Calculated properties

- TaMoS2Te2 (Pm), neutral Mo interstitial, 24-atom cell, from the pure elements: rVV10 (remark: doubtful: the cells may differ in a second way, such as a distortion that only some of them made, so their differences needn't come from the stated change) formation energy E$_f$ 1.57 eV
- CoO2 (P-31m): r2SCAN+U+rVV10 density 3.04 g/cm3, formation energy with respect to competing phases 460 meV/atom
- Y$_4$SnC$_2$S (P-6m2): r²SCAN Bader partial charge averaged over Y sites 1.80 e, Bader partial charge averaged over Sn sites -1.15 e, Bader partial charge averaged over C sites -2.30 e, Bader partial charge averaged over S sites -1.46 e
- SmRhIn (P-62m): r²SCAN (remark: 4f levels left out) computed band gap E$_g$ 0.00 eV
- Mg$_2$Ga$_2$S$_5$, two-dimensional structure, two layers, parallel, S over a deeper S: r2SCAN+D4 binding energy per unit area between the two layers 0.240 J m-2
- Ba$_2$AgAs (Fm-3m): BEEF-vdW lowest Γ-point phonon frequency excluding acoustic modes (imaginary reported as negative) 73.40 1/cm
- BaCu$_2$In (R-3m): r²SCAN hyperbolic spectral bandwidth Δ(ħω) 0.00 eV, average imaginary part of the interband relative permittivity (800–2500 nm) 19
- ZnIn2O4 (Pnma), at 300 K: r²SCAN median mean free path of heat-carrying phonons 28 nm, median velocity of the phonons responsible for heat conduction 2.5 km/s, median lifetime of the phonons responsible for heat conduction 11 ps
- λ-praseodymium orthoborate, electrons as charge carriers: r2SCAN with spin–orbit coupling absolute Seebeck coefficient S(T = 900 K) at doping level N = 1e+18 cm⁻³ -776 uV/K, absolute Seebeck coefficient S(T = 900 K) at doping level N = 1e+19 cm⁻³ -578 uV/K, absolute Seebeck coefficient S(T = 900 K) at doping level N = 1e+20 cm⁻³ -380 uV/K, absolute Seebeck coefficient S(T = 900 K) at doping level N = 1e+21 cm⁻³ -184 uV/K
- In$_2$Ga$_2$Sn (C2/m): r²SCAN DOS at E$_F$ with SOC 0.38 per eV per atom
- Au(001) coating on La$_2$SiO$_5$(−101) (X1 oxyorthosilicate type): r2SCAN+rVV10 (remark: this method failed a lab check: a work of adhesion's change between two substrates) work of separation 0.81 J m-2, work of adhesion (capped at twice the metal surface energy) 0.81 J m-2, contact angle (CA) 115 degrees
- TmAg2In (Fm-3m): r²SCAN minimum Ag–In interatomic distance 2.98 angstrom, minimum Tm–Ag interatomic distance 2.98 angstrom
- Ti$_6$VIn (R-3m): r²SCAN real permittivity ε′ at 633 nm 6.0, imaginary permittivity ε″ at 633 nm 21
- lanthanum orthoantimonate (P2$_1$/c): r²SCAN computed smallest direct band-gap energy E$_g$,dir 3.10 eV, computed E$_g$ (with SOC) 3.04 eV
- SrMgTe$_2$ (R-3m): r²SCAN average electron effective mass 0.38 m₀
- HgCd3Cl8 (R-3m), S on Cl's site, site 18h at 0.16 0.84 0.58: r2SCAN+rVV10 with HSE06 band edges number of unpaired electrons (q = +3) 0.00, number of unpaired electrons (q = +1) 0.00, number of unpaired electrons (q = 0) 1, number of unpaired electrons (q = -1) 0.00